DFT results

KSr2PuO5 in Immm | DFT-r2SCAN | electron effective mass along the c axis 24 mₑ
AgMgVCl6 in P-31c | r2SCAN+U | electron effective mass in the ab plane 19 mₑ | electron effective mass along the c axis 14 mₑ
C13H12Br2N4OPb in P-1 | r2SCAN+rVV10 | conduction-band effective mass at 2° from [1−11] 1.4 mₑ | conduction-band effective mass at 17° from [1−1−1] 5.3 mₑ | conduction-band effective mass at 23° from [110] 20 mₑ
CrThS3 in Pnma | DFT-r2SCAN | b-axis electron effective mass 1.2 mₑ | electron effective mass along the c axis 1.7 mₑ
Li2CuNiF6 in P21/c | r2SCAN+U | b-axis electron effective mass 4.7 mₑ
Cr2SeSCl2 in Pmm2 | r2SCAN+rVV10 | b-axis electron effective mass 0.17 mₑ | m_e*[100] 10 mₑ | electron effective mass along the c axis 38 mₑ
CaMnGeO4 in Pnma | r2SCAN+U | electron effective mass along the c axis 0.40 mₑ | b-axis electron effective mass 0.44 mₑ | m_e*[100] 0.46 mₑ
BaAl2(P2O7)2 in P-1 | DFT-r2SCAN | conduction-band effective mass at 3° from [10−1] 0.61 mₑ | conduction-band effective mass at 19° from [111] 0.70 mₑ | conduction-band effective mass at 10° from [1−11] 0.74 mₑ
Rb2NdYSe4 in P2/m | r2SCAN+rVV10 | b-axis electron effective mass 0.47 mₑ | electron effective mass at 3° from the a axis 0.53 mₑ | electron effective mass along a direction 3° from the reciprocal axis c* 0.74 mₑ
PbBi2Se2S2 in R-3m | r2SCAN+rVV10 | electron effective mass in the ab plane 0.16 mₑ | electron effective mass along the c axis 0.59 mₑ
RbPu2Br7 in Cmmm | r2SCAN+rVV10 | b-axis electron effective mass 2.9 mₑ | m_e*[100] 7.4 mₑ
Cs2KRuOF5 in I4mm | DFT-r2SCAN | electron effective mass in the ab plane 33 mₑ | electron effective mass along the c axis 12 mₑ
Ra2UO3N in Immm | DFT-r2SCAN | b-axis electron effective mass 0.87 mₑ | m_e*[100] 0.94 mₑ | electron effective mass along the c axis 1.1 mₑ
LiNiPO4 in Cmcm | r2SCAN+U | m_e*[100] 1.8 mₑ | electron effective mass along the c axis 4.8 mₑ
Cs3AtCl2 in P-3m1 | r2SCAN+rVV10 | electron effective mass in the ab plane 0.38 mₑ | electron effective mass along the c axis 0.37 mₑ
Rb4Ag2SbP in Amm2 | r2SCAN+rVV10 | m_e*[100] 0.24 mₑ | b-axis electron effective mass 0.62 mₑ | electron effective mass along the c axis 0.86 mₑ
Rb2SrYbAs2 in P-4m2 | r2SCAN+rVV10 | electron effective mass in the ab plane 0.50 mₑ | electron effective mass along the c axis 0.86 mₑ
C14H11FN2OS in P-1 | r2SCAN+rVV10 | electron eff. mass (3° off the (100) normal) 3.2 mₑ | electron mass 6° off the c-axis 11 mₑ | electron effective mass at 6° from the normal to the ac plane 21 mₑ
La9InGe3S21 in R3 | DFT-r2SCAN | electron effective mass in the ab plane 1.7 mₑ | electron effective mass along the c axis 0.70 mₑ
RuC4O4 in Ibam | r2SCAN+rVV10 | m_e*[100] 1.6 mₑ | electron effective mass along the c axis 1.8 mₑ | b-axis electron effective mass 9.6 mₑ
CsNiH3 in P63/mmc | DFT-r2SCAN | electron effective mass in the ab plane 3.0 mₑ | electron effective mass along the c axis 0.50 mₑ
Sr7CaMn3Ti5O24 in Cm | r2SCAN+U | m_e*[100] 0.35 mₑ | b-axis electron effective mass 0.37 mₑ
LiY2IrO6 in P21/c | DFT-r2SCAN | electron effective mass along a direction 7° from the reciprocal axis c* 3.1 mₑ | electron effective mass at 7° from the a axis 12 mₑ | b-axis electron effective mass 23 mₑ
BaMgMnF7 in P21/c | r2SCAN+U | electron effective mass along [101] 5.4 mₑ | b-axis electron effective mass 18 mₑ
LaMnInSe3 in P21/m | r2SCAN+rVV10 | b-axis electron effective mass 1.4 mₑ | m_e*[100] 2.2 mₑ | out-of-plane (⊥ ab) electron effective mass m* 5.1 mₑ
Li2Mg2(SO4)3 in Pbcn | DFT-r2SCAN | electron effective mass along the c axis 0.55 mₑ | m_e*[100] 0.60 mₑ | b-axis electron effective mass 0.60 mₑ
Cu2ZnSiTe2Se2 in Fmm2 | DFT-r2SCAN | m_e*[100] 0.19 mₑ | b-axis electron effective mass 0.28 mₑ | electron effective mass along the c axis 0.35 mₑ
NbHBr6 in P-1 | r2SCAN+rVV10 | electron effective mass at 7° from the a axis 1.4 mₑ | electron effective mass at 23° from the normal to the ac plane 2.4 mₑ | electron effective mass along a direction 6° from the reciprocal axis c* 8.8 mₑ
V3O7 in Pmmn | r2SCAN+U+rVV10 | m_e*[100] 2.1 mₑ | b-axis electron effective mass 27 mₑ
(C8H14N2)Br2 in P-1 | r2SCAN+rVV10 | electron effective mass at 2° from the a axis 1.0 mₑ | out-of-plane (⊥ ab) electron effective mass m* 9.5 mₑ | electron effective mass m_e* (8° off the b-axis) 37 mₑ
C9H10NO9Sm in P-1 | r2SCAN+rVV10 | conduction-band effective mass at 9° from [101] 11 mₑ | electron effective mass at 5° from the normal to the ac plane 23 mₑ
Li4IrO5 in P-1 | DFT-r2SCAN | electron effective mass m_e* (5° off the b-axis) 8.5 mₑ | electron effective mass along a direction 10° from the reciprocal axis c* 14 mₑ | electron effective mass at 11° from the a axis 33 mₑ